compound, symmetry, method, result
cubic BeHg₃S₄, P-43m, TM, calculated lowest direct bandgap 0.745 eV
NiTi6N3, P21/m, r2SCAN, CIE 1976 lightness 77; CIE a* 0.00; b* (CIELAB color) 3; metric chroma C*_ab 3
tetragonal La₂CuO₂, I4/mmm, HSE06, D(E) averaged from about 0.2 eV below to about 0.2 eV above E_F 0.270 states/eV per atom; shear modulus (VRH average) 18.77 GPa; E_Hill 50.82 GPa; single-crystal elastic constant C11 118.0 GPa; single-crystal elastic constant C12 39.57 GPa; single-crystal elastic constant C13 29.05 GPa
cubic ScRh₂Zn, Fm-3m, r2SCAN, C11 244 GPa; C12 131 GPa; C44 80.8 GPa